Calculated properties

According to r²SCAN, DyCu4Al8 intermetallic (I4/mmm, no. 139) (face: (0 0 1)) has a surface energy γ of the (001) face with its energetically favored termination of 1.23 J/m².